DFT results

formula & space group & system & method & remark & result & experiment \\
\hline
C6H8AgN3O2 & P2_1, monoclinic & holes & HSE06 + spin-orbit coupling & The holes are so heavy that they may hop rather than move in bands, which the calculation assumes & thermopower at 300 K for a doping level of 1e+18 cm⁻³ 707 uV/K; thermopower at 300 K for a doping level of 1e+19 cm⁻³ 509 uV/K; thermopower at 300 K for a doping level of 1e+20 cm⁻³ 311 uV/K; thermopower at 300 K for a doping level of 1e+21 cm⁻³ 120 uV/K & - \\
lanthanum titanium rhodium arsenide (La$_{2}$TiRh$_{3}$As$_{4}$) & P$\bar{4}$m2, #115 & - & r2SCAN meta-GGA & - & PDOS(E$_{F}$) of lanthanum 5d orbitals per eV per atom of La 0.23; PDOS(E$_{F}$) of lanthanum 4f orbitals per eV per atom of La 0.043; PDOS(E$_{F}$) of titanium 3d orbitals per eV per atom of Ti 0.61; PDOS(E$_{F}$) of rhodium 4d orbitals per eV per atom of Rh 0.32; PDOS(E$_{F}$) of arsenic 4s orbitals per eV per atom of As 0.030; PDOS(E$_{F}$) of arsenic 4p orbitals per eV per atom of As 0.12 & - \\
lithium thallium indium fluoride (LiTl$_{2}$InF$_{6}$) & Fm$\bar{3}$m, #225 & - & r2SCAN meta-GGA & - & calculated E$_{g}$ (direct) 4.47 eV; calculated energy gap including spin-orbit interaction 4.30 eV & - \\
scandium gallium nitride (Sc$_{3}$GaN$_{4}$) & I4/mmm, #139 & at 7.5 gigapascals & r2SCAN meta-GGA & without LO-TO splitting & highest optical phonon frequency at Γ 599 cm^-1 & - \\
Ge$_{3}$SCl$_{4}$ & Cc, #9 & - & r2SCAN+rVV10 & - & effective mass of electrons 1.80 m₀ & - \\
lanthanum manganese tin sulfide (La$_{6}$MnSn$_{2}$S$_{14}$) & P3, #143 & - & r2SCAN meta-GGA & - & G 28.1 GPa; Young's modulus 72.8 GPa; lateral contraction ratio ν 0.29; calculated density 4.65 g/cm^3; bulk modulus under hydrostatic loading 58.7 GPa; A^U 0.73 & - \\
TiPd$_{5}$In$_{2}$ intermetallic & I4/mmm, #139 & - & r2SCAN meta-GGA & - & maximum ρλ over the transport axes 30.4 ×10⁻¹⁶ Ω m² & - \\
Na$_{2}$AsTe$_{2}$ & P2$_{1}$2$_{1}$2$_{1}$, #19 & - & r2SCAN+rVV10 & - & hole effective mass along the b axis 1.6 m₀; c-axis hole mass m$_{h}$,c 3.1 m₀; a-axis hole effective mass 3.1 m₀ & - \\
GdNi(SO$_{4}$)(OH)$_{3}$ & Pnma, #62 & - & r2SCAN+U and HSE06 & - & high-frequency relative permittivity 2.91; ionic contribution to the dielectric constant 5.16; optical index n 1.70; double refraction 0.022; normal-incidence reflectance below the band gap 0.068; α$_{el}$ 12.3 Å³ per formula unit & - \\
fluorite calcium difluoride & - & (311) slab, 11.5 Å thin film & HSE06 hybrid DFT & - & calculated smallest direct gap 7.571 eV & bulk CaF2 (fluorite, Fm-3m): smallest direct gap = 11.7 eV (single crystal, Γ15-Γ1 interband transition, above exciton peak, reflection spectra) \\
RhIrIn$_{2}$ intermetallic & P4/mmm, #123 & - & r2SCAN meta-GGA & - & CIE L* 75; a* 0.00; CIELAB yellow-blue coordinate b* 6; C* value in CIELAB color space 6 & - \\
K3NaPd2F9 & P-3m1 & - & r2SCAN shifted to the HSE06 gap & - & calculated E$_{onset}$ − E$_{g}$ 0.02 eV; direct absorption onset at α = 10 μm⁻¹ 1.42 eV; ideal solar conversion efficiency of a 0.5 micron thick PV cell without phonon-assisted absorption 27.2 % & - \\